compound; symmetry; theory; average volume per atom [Å³/atom]
AuBrF2; C2/m; r2SCAN+rVV10; 19.4
Bi6AtO12; R-3; r2SCAN+rVV10; 15.9